Calculated properties

Compound & Symmetry & Case & Method & Result \\
\hline
AuBi$_{2}$Sb$_{2}$ & C2/m & - & r²SCAN+rVV10 & resistivity times mean free path along worst axis 11.4 ×10⁻¹⁶ Ω m² \\
WMoS3Se & Cm & sheet, 5 layers & r²SCAN+D3(BJ) & cleavage energy 0.5 J/m² \\
C$_{14}$H$_{14}$Sn & P$\bar{1}$ & - & r²SCAN+rVV10 & energy above hull 177 meV/atom; cohesive energy 4.95 eV/atom; density 1.85 g/cm³; formation energy with spin-orbit coupling 0.021 eV/atom \\
InBO$_{2}$ & P4$_{1}$ & - & r²SCAN & formation energy -1.9 eV per atom \\